Simulation summary

According to r2SCAN+rVV10, C14H13N3O4S2 (No. 2) has a hole mass (at 2° from b) of 1.3 m_e and a hole mass (at 2° from the normal to the bc plane) of 20 m_e.
At the r2SCAN level, Li3NdY2Se6 (No. 12) shows a hole mass (normal to the ab plane) of 0.35 m_e, a hole mass (along b) of 1.9 m_e and a hole mass (along a) of 2.0 m_e.
According to r2SCAN+U, Li2CuFeO4 (No. 10) has a hole mass (along b) of 0.96 m_e and a hole mass (along a) of 4.3 m_e.
At the r2SCAN level, ErYCu2O2S2 (P4mm) shows a hole mass (in the ab plane) of 0.90 m_e and a hole mass (along c) of 3.8 m_e.
According to r2SCAN+rVV10, C18H15Cl3N2Zn (No. 2) has a hole mass (at 4° from the normal to the bc plane) of 2.5 m_e, a hole mass (at 21° from the normal to the ac plane) of 3.7 m_e and a hole mass (at 13° from c) of 11 m_e.
According to r2SCAN, SrHClF2 (P21/m) has a hole mass (along a) of 1.3 m_e and a hole mass (along b) of 1.4 m_e.
At the r2SCAN level, Li2BeH4 (No. 14) shows a hole mass (at 9° from c) of 0.80 m_e, a hole mass (at 9° from the normal to the bc plane) of 3.5 m_e and a hole mass (along b) of 3.5 m_e.
At the r2SCAN+rVV10 level, Mg3Si2O5(OH)4 (No. 185) shows a hole mass (in the ab plane) of 2.8 m_e.
At the r2SCAN level, CuSb(PO4)2 (No. 11) shows a hole mass (along b) of 0.86 m_e, a hole mass (along a) of 3.4 m_e and a hole mass (normal to the ab plane) of 32 m_e.
At the r2SCAN+U+rVV10 level, CsTlCoBr4 (No. 11) shows a hole mass (at 2° from the normal to the bc plane) of 0.85 m_e, a hole mass (at 2° from c) of 1.2 m_e and a hole mass (along b) of 3.2 m_e.
According to r2SCAN+U, Ca2MnWO6 (No. 146) has a hole mass (in the ab plane) of 14 m_e and a hole mass (along c) of 5.2 m_e.
According to r2SCAN, SmTbEr2N4 (P2/m) has a hole mass (along b) of 0.46 m_e, a hole mass (at 11° from [101]) of 0.49 m_e and a hole mass (at 11° from [10−1]) of 0.51 m_e.